At the r2SCAN meta-GGA level, AgBa4O12Ta3 (Im-3m) shows a density-of-states mass of conduction electrons of 4.7 m_e, an effective density of states in the conduction band at 300 K of 2.6e+20 per cm³, an energy separation to the next conduction band of 0.00 eV, a mh* of 0.87 m_e, a hole DOS mass mdh of 5.9 m_e and a NV (300 K) of 3.6e+20 per cm³.
According to r2SCAN+U, V4O5F7 (P21) has a density-of-states mass of conduction electrons of 14 m_e, an effective density of states in the conduction band at 300 K of 1.3e+21 per cm³, a spacing of the two lowest conduction bands in the spin channel of the CBM of 0.00 eV, a mh* of 8.0 m_e, a hole DOS mass mdh of 12 m_e and a NV (300 K) of 1e+21 per cm³.